## YAgSb$_2$ (space group P4/nmm), (001) facet
DFT (r2SCAN) results
γ$_{surf}$: 0.70 J m-2

## LaNi (space group Cmcm)
DFT (r2SCAN) results
average Bader volume per La atom: 24.2 Å^3
average Bader volume per Ni atom: 21.3 Å^3

## HfTiAu (space group P4/nmm)
r²SCAN+SOC results
volume: 18.5 Å3/atom

## Ta2Ru (space group I4/mmm)
DFT (r2SCAN) results
magnetic moment per atom: 0.07 Bohr magnetons per atom

## ZnHg4Se4Te (space group I-4m2)
Stillinger-Weber (force field) results
arithmetic mean of the Voigt and Reuss shear moduli: 17.60 GPa
E$_{Hill}$: 47.33 GPa
C11: 74.69 GPa
C12: 34.26 GPa
C13: 42.18 GPa
C33: 70.87 GPa

## Ca5Hg3 (space group I4/mcm)
r²SCAN+rVV10 results
calculated energy gap: 0.00 eV

## K$_2$HfH$_6$ (space group P$\bar{6}$2m), Na incorporated on the K sublattice (NaK)
hybrid DFT (HSE06) results
(2+/0) transition level above the valence band: 1.23 eV
(2+/0) transition level below the conduction band: 3.66 eV

## BaHgSbH (space group P4/nmm), constrained to the BaHgAsH lattice
DFT (PBEsol) results
lowest zone-centre optic mode frequency (negative when imaginary): 41.31 cm⁻¹

## BaAu2 (space group P6/mmm)
DFT (PBEsol) results
Θ$_D$ (elastic): 143.8 K

## LiInSe$_2$ (space group I4$_1$/amd)
DFT (PBEsol) results
bulk modulus K: 44 GPa

## PbSbF$_7$ (space group P$\bar{1}$)
r²SCAN+rVV10 and r²SCAN results
Fröhlich α (electrons): 7.98
hole Fröhlich parameter α$_h$: 14.0
average energy of the polar longitudinal-optic modes: 29 meV

## AgCu2S2O10 (space group C2/m), -3% uniaxial strain along [010], other dimensions held
DFT (r2SCAN) results
E$_{strain}$: 3.468 meV per atom
applied uniaxial stress (σ > 0 for tension): -2.494 GPa

## LaCu$_2$SnN (space group Cmcm)
DFT (r2SCAN) results
absorptive part ε$_2$ of the interband dielectric function averaged from 800 to 2500 nm: 18

## Cu$_2$CdSiTeSe$_3$ (space group Cm), n-type conduction
HSE06 + SOC results
highest power factor normalised by the relaxation time at 300 K: 2.2 ×10¹⁰ W/(m K² s)
highest power factor normalised by the relaxation time at 600 K: 8.4 ×10¹⁰ W/(m K² s)
highest power factor normalised by the relaxation time at 900 K: 18 ×10¹⁰ W/(m K² s)

## LuBiO$_2$ (space group R$\bar{3}$m)
HSE06 + SOC results
thermopower S (undoped, a direction, 300 K): 0 μV K⁻¹
thermopower S (undoped, a direction, 600 K): -1 μV K⁻¹
thermopower S (undoped, a direction, 900 K): -2 μV K⁻¹
undoped c-axis Seebeck coefficient at 300 K: -21 μV K⁻¹
undoped c-axis Seebeck coefficient at 600 K: -142 μV K⁻¹
undoped c-axis Seebeck coefficient at 900 K: -204 μV K⁻¹

## CrTi$_2$V$_3$(PO$_4$)$_6$ (space group P1)
r²SCAN+U results
m*$_{DOS}$ (electrons): 15 m0
conduction band effective density of states N$_c$ at 300 K: 1.4e+21 cm^-3
energy separation to the next conduction band of the same spin: 0.04 eV
separation between E$_c$↑ and E$_c$↓: 0.08 eV
valence-band hole effective mass: 44 m0
density of states effective mass of holes: 12 m0

## YZnRhGe$_2$ (space group I$\bar{4}$m2)
rMS-RPBEl results
remark: doubtful: it includes the strain energy of another functional's geometry
E$_f$: -0.70 eV/atom

## Sr3WO6 (space group P21/c), temperature: 300
Boltzmann equation in r²SCAN+U results
isotropically averaged lattice contribution to the thermal conductivity at 300 K (DFT+U, r2SCAN functional): 1.45 W/(m·K)
lattice thermal conductivity along the least conductive direction at 300 K (BTE, r2SCAN+U): 1.31 W/(m·K)
κ$_L$,max/κ$_L$,min at 300 K from the r²SCAN+U phonon BTE: 1.20
mean fractional phonon linewidth ⟨Γ/ω⟩ at T = 300 K from r²SCAN+U: 4.2 %
wave-like tunneling fraction of the lattice thermal conductivity at 300 K from the Boltzmann transport equation with r2SCAN+U: 37.33 %

## Rb2CaCuF6 (space group P4/mmm)
DFT (r2SCAN) results
volume: 15.5 Å3/atom

## CuTaTe₃ (space group #62)
r²SCAN+rVV10 results
orbital-resolved DOS at E$_F$ for Cu 3d (eV⁻¹ per Cu atom): 0.036
orbital-resolved DOS at E$_F$ for Ta 5d (eV⁻¹ per Ta atom): 0.28
orbital-resolved DOS at E$_F$ for Te 5s (eV⁻¹ per Te atom): 0.003
orbital-resolved DOS at E$_F$ for Te 5p (eV⁻¹ per Te atom): 0.10

## Mn$_3$Fe$_3$Si$_2$ (space group R3m)
DFT (r2SCAN) results
mean on-site force constant Φ$_{ii}$ of Mn: 180 N/m
mean on-site force constant Φ$_{ii}$ of Fe: 169 N/m
mean on-site force constant Φ$_{ii}$ of Si: 141 N/m

## C8H16N2O3 (space group P-1)
r²SCAN+rVV10 results
distance to the convex hull: 88 meV per atom
E$_{coh}$ per atom: 4.43 eV/atom
ρ: 1.37 g/cc

## CsLiZrBr$_4$Cl$_2$ (space group C2)
SG4 results
average ε$_∞$: 2.966
directionally averaged long-wavelength refractive index: 1.722

## Be$_3$ZnPo$_4$ (space group Pmn2$_1$), H interstitial (H$_\text{i}$)
r²SCAN, against HSE06's band edges results
donor energy level below the bottom of the conduction band: 1.57 eV
energy of the defect's acceptor level (E$_{VBM}$ = 0): 0.25 eV
depth of the defect's deepest level from the nearer band edge: 0.25 eV
ΔE$_{form}$(H_i, q = +1) at the VBM: 1.62 eV

## Ba2OSe (space group Pmn21), Co on Ba's site, site 2a at 0 0.07 0
r²SCAN+rVV10 with HSE06 band edges results
remark: further charges may be stable
zero-phonon transition energy for hole capture by the q = -1 defect: 1.76 eV
Franck-Condon shift d$_{FC}$ for capture of a hole by a center of charge -1: 0.63 eV
avg. phonon energy (h⁺ capture at q = -1): 28 meV
lower limit of the Huang-Rhys parameter for hole capture at q = -1: 22.5
classical activation barrier to radiationless hole capture at a centre of charge -1: 0.52 eV
peak photon energy emitted if hole capture by the -1 charge state is radiative: 1.14 eV

## Rb3MnCl5 (space group I4/mcm)
HISS results
arithmetic mean of the Voigt and Reuss shear moduli: 7.39 GPa
E$_{Hill}$: 18.61 GPa
C11: 19.00 GPa
C12: 7.38 GPa
C13: 10.59 GPa
C33: 22.06 GPa

## BaLaAuSe3 (space group Cmcm)
r²SCAN+rVV10 results
elastic stiffness C44: 8.7 GPa
elastic stiffness C55: 24.7 GPa
elastic stiffness C66: 36.4 GPa

## NiSi (space group Pmmn), +3.38% [001]/[010] shear strain
DFT-LDA results
reflectivity R(λ = 589 nm): 52.74 %
589 nm refractive index: 3.437
optical extinction coefficient at a wavelength of 589 nm: 3.067
193 nm refractive index: 1.751
optical extinction coefficient at a wavelength of 193 nm: 2.740
observed: NiSi (Pnma): refractive index 2.431 (at 590.4 nm, polycrystalline film)

## CaNiC (space group P4$_2$/mmc), constrained to the CaNiN lattice
DFT (PBEsol) results
magnetic moment per atom: 0.00 Bohr magnetons per atom

## TlIn$_2$NpI$_6$ (space group R3)
r²SCAN+rVV10 results
magnetization: 0.10 T

## Sr$_2$Cu$_4$Ge$_3$Sb (space group P$\bar{4}$m2)
DFT (r2SCAN) results
G: 36.0 GPa
Young modulus: 93.4 GPa
Poisson's ratio σ: 0.30
ρ: 6.58 g/cc
bulk modulus: 76.4 GPa
A^U: 0.04

## AgCu$_2$SbSe$_4$ (space group I$\bar{4}$2m)
DFT (r2SCAN) results
bulk modulus K: 59 GPa